Computed values

disilicon dinitride oxide (Si₂N₂O) [Cmc2₁, No. 36], (Al_Si + O_N) complex by HSE06 (remark: the host may rearrange around Al_Si–O_N(-2); some electrons of O_N(-3) may be the host's own) -> pairing energy for n-type limit, E_F = E_c (positive if bound) -1.13 eV
Ca₁₀(PO₄)₆Se [P3̄, No. 147], at 300 K by r2SCAN -> cubic anharmonic force as a percentage of the harmonic force at classical thermal displacements 14